First-principles data

compound	symmetry	method	remark	bulk over shear modulus	longitudinal sound speed [km/s]	transverse sound speed [km/s]	mean sound speed [km/s]	Debye temperature [K]	minimum lattice thermal conductivity [W/(m K)]
LaYInSn	Amm2	r²SCAN	metallic, and in good metals electrons carry most of the heat	1.73	4.10	2.34	2.60	248	0.50